DFT results

Within r2SCAN+U, tetragonal V4MgO9 (P4/n) is found to have a volume of the conventional unit cell (28 atoms) of 321.4 Å³ and a volume per atom of 11.48 Å³.